Calculated properties

DFT-LDA predicts that monoclinic Al5Te6 (C2/m, No. 12) has a volume of the conventional unit cell (22 atoms) of 549.2 Å³ and a volume per atom of 24.96 Å³.

r2SCAN+rVV10 predicts that AgAu(OH)2 (P-1) has a volume of the unit cell of 138.5 Å³ and a number of atoms in the cell of 12.

r²SCAN gives Hf3C2S2 (R-3m) a unit-cell volume (hexagonal axes) of 342.1 Å³ and a number of formula units Z of 3.

PET-OMat-S (machine-learned potential) predicts that orthorhombic YScBN3 (Imm2, No. 44) has a volume of the conventional unit cell of 143.4 Å³ and a number of formula units Z of 2.

r²SCAN gives orthorhombic FeBi2O6 (Pnnm, No. 58) a unit cell volume (18 atoms) of 258.4 Å³.

SCAN+rVV10 gives cubic Al8AsN7 (F-43m, No. 216) a unit cell volume (64 atoms) of 745.6 Å³.

r²SCAN predicts that Ba9In3O2 (P-3m1) has a cell volume (14 atoms) of 521.6 Å³.

r²SCAN gives tetragonal Mo2RhPd (P4/mmm, No. 123) a unit-cell volume of 58.96 Å³ and a number of atoms in the cell of 4.

r²SCAN gives orthorhombic Ti6MoZn5 (Cmmm, No. 65) a unit cell volume (Z = 2) of 368.6 Å³.

PET-OMATPES (a learned potential that was trained on r2SCAN), at its own relaxed structure and not DFT's predicts that C15 YFe2 has a unit cell volume (Z = 8) of 397.2 Å³.

r2SCAN+D4 predicts that spinel magnesium indium oxide has a unit cell volume of 710.4 Å³ and a number of atoms in the cell of 56.

PET-OMAD-S (machine-learned potential) predicts that monoclinic YGaAlN3 (P21, No. 4) has a unit-cell volume of 152.7 Å³, a number of formula units Z of 2 and a volume per atom of 12.72 Å³.

r²SCAN predicts that triclinic La4Y2PSb5 (P-1, No. 2) has a volume of the conventional unit cell of 386.3 Å³ and a number of formula units Z of 1.

GGA-PBEsol predicts that K2Rh2SeS3 (Cm) has a conventional cell volume (16 atoms) of 326.7 Å³ and a volume per atom of 20.42 Å³.

r2SCAN+rVV10 gives orthorhombic Rb2NaAlAs2 (Ibam, No. 72) a volume of the unit cell of 681.8 Å³ and a number of atoms in the cell of 24.

r²SCAN predicts that rhombohedral BeZnTe2 (R3m, No. 160) has a conventional cell volume (hexagonal axes) of 307.4 Å³ and a number of formula units Z of 3.